DFT results

| Compound | Space group | Theory | Result |
|---|---|---|---|
| Ni3As | Cmcm, no. 63 | DFT-r2SCAN | unscreened free-electron (Drude) plasma energy 3.58 eV; minimum unscreened plasma energy over polarizations 3.08 eV; lowest plasmon excitation energy 18.44 eV; LSPR quality factor −ε′/ε″ (λ = 633 nm) 0.31; α_s (opaque sample) 37 %; visible light transmittance of a 10 nm film 26 % |
| Ni5AgZn6 | Cmmm, no. 65 | DFT-r2SCAN | unscreened free-electron (Drude) plasma energy 6.41 eV; minimum unscreened plasma energy over polarizations 5.50 eV; lowest plasmon excitation energy 10.90 eV; LSPR quality factor −ε′/ε″ (λ = 633 nm) 0.55; α_s (opaque sample) 37 %; visible light transmittance of a 10 nm film 36 % |
| Hf3Mn2Cu | P4/mmm | DFT-r2SCAN | unscreened free-electron (Drude) plasma energy 4.79 eV; minimum unscreened plasma energy over polarizations 4.01 eV; lowest plasmon excitation energy 16.60 eV; LSPR quality factor −ε′/ε″ (λ = 633 nm) 0.04; α_s (opaque sample) 43 %; visible light transmittance of a 10 nm film 36 % |
| BaSrBiO4 | I4mm, no. 107 | DFT-r2SCAN | unscreened free-electron (Drude) plasma energy 2.86 eV; minimum unscreened plasma energy over polarizations 0.14 eV; lowest plasmon excitation energy 1.66 eV; interband threshold energy E_ib 2.74 eV; width of the transparent region above the plasmon frequency 1.08 eV; α_s (opaque sample) 67 % |